Calculated properties

InBiS (space group C2/m) / DFT (LDA) / cell volume V (12 atoms) 335.1 Å³
SrLa2NiO5 (space group I4/mcm) / PBE+U / unit cell volume (Z = 4) 542.9 Å³
WMoN2 (space group Amm2) / PET-OMat-S (machine-learned potential) / volume of the unit cell 164.2 Å³ / number of formula units Z 4
La4MnFeCo2Si4 (space group I-42m) / PET-OMat-S (machine-learned potential) / cell volume V 486.8 Å³ / number of formula units Z 2